{"formula": "cubic KTaO3", "xc": "r2SCANh", "unit cell volume (Z = 1) [Å³]": 63.10}
{"formula": "BaMnAs2O8", "sg": "C2/m", "xc": "DFT-PBEsol", "unit cell volume [Å³]": 332.3, "number of atoms in the cell": 24}
{"formula": "TiRhAl5", "sg": "P4/mmm", "xc": "DFT-PBEsol", "unit cell volume [Å³]": 111.1, "number of formula units Z": 1}
{"formula": "Ni3As2", "sg": "Pnma", "xc": "DFT-PBEsol", "unit cell volume (20 atoms) [Å³]": 256.2, "volume per atom [Å³]": 12.81}
{"formula": "W2Mo2Ge3Si5", "sg": "P4mm", "xc": "DFT (LDA)", "unit cell volume [Å³]": 164.1, "number of formula units Z": 1}
{"formula": "cubic perovskite KMnF3", "sg": "Pm-3m", "xc": "r2SCAN+U", "unit cell volume (5 atoms) [Å³]": 73.90}
{"formula": "Sr3La2O6", "sg": "I4/mmm", "xc": "DFT-PBEsol", "unit cell volume (22 atoms) [Å³]": 415.2, "volume per atom [Å³]": 18.87}
{"formula": "GdMg2Au3", "sg": "P-3m1", "xc": "DFT-r2SCAN", "unit cell volume (Z = 1) [Å³]": 120.5}